Mg2Ni3IrSi4 (space group P-4m2) by r2SCAN meta-GGA → volume of the unit cell (10 atoms) 140.4 Å³
cubic LiZn (space group Pm-3m, no. 221) by DFT (PBE) → volume of the unit cell 29.34 Å³, number of formula units Z 1
tetragonal Ti4O5 (space group I4/m, no. 87) by SevenNet-0 (machine-learned potential) → volume of the unit cell (Z = 2) 184.0 Å³
AlTaO4 (space group R-3m) by CHGNet 0.3.0 (machine-learned potential) → volume of the unit cell (hexagonal axes, Z = 3) 173.5 Å³, volume per atom 9.638 Å³
Ba5PtAuAl18 (space group Cm) by r2SCAN meta-GGA → volume of the unit cell (50 atoms) 1158 Å³
tetragonal La2Au2Ga (space group P4/mbm, no. 127) by r2SCAN meta-GGA → volume of the unit cell (Z = 2) 258.1 Å³, volume per atom 25.81 Å³
rhombohedral ordered Sn0.2Si0.3Ge0.5 (space group R3m, no. 160) by DFT (PBE) → volume of the unit cell (hexagonal axes) 751.6 Å³, number of atoms in the cell 30
Ba2SnTe4 (space group Fd-3m) by r2SCAN meta-GGA → volume of the unit cell (Z = 8) 2490 Å³, volume per atom 44.46 Å³
trigonal Pb2InTe3 (space group P-3m1, no. 164) by r2SCAN+rVV10 → volume of the unit cell 194.9 Å³, number of atoms in the cell 6
triclinic CdNiV2O6 (space group P1, no. 1) by PBE+U → volume of the unit cell (Z = 1) 111.6 Å³, volume per atom 11.16 Å³
hexagonal Ta4GaC2P (space group P-6m2, no. 187) by MS-B86bl → volume of the unit cell 110.5 Å³, number of formula units Z 1
cubic Ti2MoAl (space group Fm-3m, no. 225) by r2SCAN meta-GGA → volume of the unit cell (Z = 4) 254.1 Å³, volume per atom 15.88 Å³
orthorhombic Mo2NiRh (space group Cmmm, no. 65) by DFT-LDA → volume of the unit cell 106.6 Å³, number of formula units Z 2, volume per atom 13.32 Å³
Ti4WCu3 (space group P4/mmm) by r2SCAN meta-GGA → volume of the unit cell (8 atoms) 118.5 Å³, volume per atom 14.82 Å³
tetragonal CO2 (space group P42/mnm, no. 136) by r2SCAN meta-GGA → volume of the unit cell (Z = 2) 88.38 Å³
tetragonal MgCu2HfTe4 (space group I-42m, no. 121) by PBE0 → volume of the unit cell (16 atoms) 485.1 Å³, volume per atom 30.32 Å³
orthorhombic Mo3VSi4 (space group Pmmm, no. 47) by HSE06 hybrid DFT → volume of the unit cell (8 atoms) 110.0 Å³, volume per atom 13.75 Å³
Pb6SnS7 (space group R-3) by PET-OMAD-S (machine-learned potential) → volume of the unit cell (hexagonal axes) 1068 Å³, number of atoms in the cell 42
tetragonal CaZrPd6B (space group P4mm, no. 99) by DFT (PBEsol) → volume of the unit cell 138.8 Å³, number of formula units Z 1
tetragonal Zr8Cu2FeNi (space group P422, no. 89) by HSE06 hybrid DFT → volume of the unit cell (12 atoms) 225.4 Å³, volume per atom 18.78 Å³
tetragonal ScTiAu4Al2 (space group P4/mmm, no. 123) by r2SCAN meta-GGA → volume of the unit cell (8 atoms) 136.0 Å³
NaCl-type BaO by vdW-DF-cx → volume of the unit cell 166.3 Å³, number of atoms in the cell 8
tetragonal Fe6CoPt2Ru (space group P4mm, no. 99) by DFT (PBEsol) → volume of the unit cell (10 atoms) 121.7 Å³
rhombohedral ZnSnF6 (space group R-3, no. 148) by DFT (PBE) → volume of the unit cell (hexagonal axes, 24 atoms) 353.8 Å³, volume per atom 14.74 Å³
hexagonal YCo3Ge2 (space group P6/mmm, no. 191) by DFT (PBE) → volume of the unit cell (6 atoms) 88.02 Å³, volume per atom 14.67 Å³
rhombohedral HgBe3S3Se (space group R3m, no. 160) by DFT (PBEsol) → volume of the unit cell (hexagonal axes) 413.8 Å³, number of atoms in the cell 24
monoclinic In8Te2Se5S (space group Pm, no. 6) by MACE-MPA-0+D3(BJ) (machine-learned potential) → volume of the unit cell 499.6 Å³, number of formula units Z 1
orthorhombic InOF (space group Pmmn, no. 59) by optB86b-vdW → volume of the unit cell (6 atoms) 79.26 Å³
monoclinic ZrSnSiO6 (space group C2/m, no. 12) by r2SCAN+rVV10 → volume of the unit cell 804.2 Å³, number of atoms in the cell 72
zinc-blende BeSe (space group F-43m) by r2SCAN meta-GGA → volume of the unit cell 138.0 Å³, number of atoms in the cell 8
rhombohedral AlTi4Si2N8 (space group R-3m, no. 166) by r2SCAN meta-GGA → volume of the unit cell (hexagonal axes) 439.6 Å³, number of atoms in the cell 45
orthorhombic BSF (space group Amm2, no. 38) by SevenNet-l3i5+D3(BJ) (machine-learned potential) → volume of the unit cell 112.5 Å³, number of formula units Z 2